| formula | symmetry | system | method | result |
|---|---|---|---|---|
| RbTlS2 | I4/mcm | - | r2SCAN+rVV10 | V_zz(Rb) 4.10 ×10²¹ V/m²; asymmetry parameter η of the Rb EFG tensor 0.00; unsigned quadrupole coupling constant (QCC) of Rb 13.2 MHz; highest nuclear quadrupole resonance frequency of rubidium 6.62 MHz; V_zz(Tl) -13.0 ×10²¹ V/m²; asymmetry parameter η of the Tl EFG tensor 0.00 |
| hexagonal Al₅C₃N | P6₃mc | for T = 600 K | DFT (r2SCAN) | force from third-order IFCs as % of that from second-order IFCs at classical thermal displacements 18; four-phonon percentage of the total scattering rate of heat-carrying phonons 8; coherence contribution to lattice thermal conductivity in percent 6 |